Computed values

formula & symmetry & case & method & remark & result \\
\hline
Ba$_2$Cu$_2$NbF$_{12}$ & P-1 & - & r²SCAN+U & - & bulk modulus 50 GPa \\
Cd$_2$PtAg & P4/mmm & - & SCAN+rVV10 & - & density of states within about 0.2 eV of the Fermi level 0.280 states/eV per atom \\
SrCaB$_5$O$_9$Cl·H$_2$O & P1 & mobile holes (h⁺) & r²SCAN + SOC & - & highest power factor over relaxation time (300 K) 9.1 ×10¹⁰ W/(m K² s); highest power factor over relaxation time (600 K) 9.2 ×10¹⁰ W/(m K² s); highest power factor over relaxation time (900 K) 8.1 ×10¹⁰ W/(m K² s) \\
BaBr$_3$ & P2$_1$/m & - & r²SCAN+rVV10 & - & calculated band gap 0.00 eV \\
MgAl3SiP5 & C2221 & (510) surface & r²SCAN+rVV10 & - & surface ionization energy 5.64 eV \\
BaMg$_9$Pt$_2$ & I4$_1$/amd & - & r²SCAN & - & bulk modulus 48 GPa \\
SrMnWO$_6$ & P-31c & - & r²SCAN+U & - & density 5.84 g/cm³; energy above competing phases 38 meV/atom \\
Hf$_2$Mo$_3$Si & P6$_3$/mmc & Zr on the Hf site (ZrHf), x_Zr = 8.33% & BEEF-vdW & - & density of states within about 0.4 eV of the Fermi level 0.721 states/eV per atom \\
BiSbO$_3$ & Pnnm & mobile holes (h⁺) & r²SCAN + SOC & - & Seebeck coefficient at 600 K (doping 1e+18 per cm³) 789 μV/K; Seebeck coefficient at 600 K (doping 1e+19 per cm³) 591 μV/K; Seebeck coefficient at 600 K (doping 1e+20 per cm³) 393 μV/K; Seebeck coefficient at 600 K (doping 1e+21 per cm³) 204 μV/K \\
dipalladium silicide & P4/nmm & - & r²SCAN & - & permittivity at 633 nm (ε1) -3.8; permittivity at 633 nm (ε2) 26 \\
ZrCuSiAs-type LaMnAsO & - & - & r²SCAN & - & shear modulus 42.8 GPa; Young's modulus 108 GPa; Poisson ratio 0.26; density 6.15 g/cm³; hydrostatic bulk modulus 72.0 GPa; universal anisotropy index 0.38 \\
Y$_2$BiO$_2$(103) [I4/mmm]/RuAl(100) [Pm-3m] interface & - & - & r²SCAN+rVV10 & - & work of separation 2.70 J/m²; shortest distance across 2.06 Å; contact potential -0.91 eV \\
PtH$_2$Br$_4$ & P-1 & - & r²SCAN+rVV10 & - & energy above hull 65 meV/atom; cohesive energy 2.60 eV/atom; density 5.28 g/cm³; formation energy with spin-orbit coupling -0.197 eV/atom \\
Zr$_3$C$_4$ & Immm & - & GGA-PBEsol & - & volume 11.9 Å³ per atom \\
CrRu$_2$ & C2/m & - & r²SCAN & - & lattice constant a 9.602 Å; lattice constant b 2.669 Å; lattice constant c 6.246 Å; density 10.90 g/cm³; mean distance to the nearest neighbour 2.557 Å; β of the conventional cell 104.6 ° \\
YPt$_2$Zn$_4$ & P4$_2$/mnm & - & r²SCAN & metallic, and in good metals electrons carry most of the heat & bulk over shear modulus 4.08; longitudinal sound speed 3.93 km/s; transverse sound speed 1.69 km/s; mean sound speed 1.91 km/s; Debye temperature 222 K; minimum lattice thermal conductivity 0.62 W/(m K) \\